DFT results

## tetragonal FeAlGe (P4/nmm, no. 129)
PET-OMat-S (machine-learned potential) results
volume of the conventional unit cell (Z = 2): 86.39 Å³

## orthorhombic CSi7 (Amm2, no. 38)
r2SCAN results
volume of the conventional unit cell: 279.2 Å³
number of formula units Z: 2
volume per atom: 17.45 Å³